Compound	Symmetry	Theory	Result
SrGe₂S₃	No. 164	GGA-PBEsol	unit-cell volume (Z = 1) 130.3 Å³
CuPt₈	No. 139	EAM (force field)	unit-cell volume (Z = 2) 261.9 Å³